CdGaON in Pca21, No. 29
functional: r2SCAN + SOC
remark: The undoped crystal's own electrons and holes change the coefficient by 10 μV/K or more up to 10¹⁸ per cm³ at 900 K, and the second set's often at heavier doping and lower temperature too. Those values hang on the gap, and on giving electrons and holes the same relaxation time. r2SCAN usually makes a gap too narrow. HSE06 gives these bands a gap of 1.64 eV
Seebeck coefficient along a at zero doping and T = 600 K: -541 uV/K
Seebeck coefficient along a at zero doping and T = 900 K: -354 uV/K
S_b (undoped, 600 K): -692 uV/K
S_b (undoped, 900 K): -479 uV/K
intrinsic S_cc(600 K): -483 uV/K
intrinsic S_cc(900 K): -313 uV/K

M-Nb2O5
functional: r2SCAN meta-GGA
incompressibility: 173 GPa

cubic ZnSe(110)/rock-salt MgO(100) stack
functional: r2SCAN+rVV10
work of separation per unit area: 0.29 J m⁻²
minimum interfacial distance: 2.91 Å
interface dipole: 0.37 eV

BaAl3Ge2 in C2/m, No. 12
functional: r2SCAN meta-GGA
CIE 1976 lightness: 78
redness (a*): 0.00
CIELAB b* (+ yellow, − blue): -3
C* (CIELAB color): 3